First-principles data

r2SCAN+U run on Sr2MnWO6 (P21/c) finished: cell volume V = 259.4 Å³, number of formula units Z = 2